DFT results

## ruthenium tetracarbonyl in Ibam
r2SCAN+rVV10 results
volume of the conventional unit cell: 541.4 Å³
number of atoms in the cell: 36

## SnSi₂Ge₃ in P3m1
MACE-MPA-0 (machine-learned potential) results
unit cell volume (6 atoms): 144.4 Å³

## Sc-Hf-Au compound Sc₂HfAu₂ in P3̄m1
r2SCAN results
conventional cell volume: 110.0 Å³
number of atoms in the cell: 5

## Pt₃Te₃SeS₂ in R3
PBEsol results
unit cell volume (hexagonal axes): 562.3 Å³
number of atoms in the cell: 27
volume per atom: 20.82 Å³

## cesium gold iodide (CsAuI₄) in C2/c
r2SCAN+rVV10 results
cell volume: 1027 Å³
number of formula units Z: 4
volume per atom: 42.79 Å³

## Ag₂ReI₂Cl₄ in I4/mmm
r2SCAN+rVV10 results
unit cell volume: 486.9 Å³
number of formula units Z: 2

## CdZnSeTe in P3m1
BLYP results
volume of the unit cell (12 atoms): 370.8 Å³

## B2 AlRu
PBE results
unit cell volume (2 atoms): 27.06 Å³

## Cs2NaGaI4 in P2/m
r2SCAN results
cell volume V (Z = 1): 365.9 Å³

## lead silver tin sulfide (PbAg₂SnS₄) in I222
r2SCAN results
cell volume V: 383.3 Å³
number of formula units Z: 2

## W-Pt-Ag compound WPt₆Ag in P4/mmm
r2SCAN results
volume of the conventional unit cell: 123.5 Å³
number of atoms in the cell: 8
volume per atom: 15.44 Å³

## Rb2LiFeO4 in Cmc21
PBE0 results
volume of the unit cell: 533.1 Å³
number of formula units Z: 4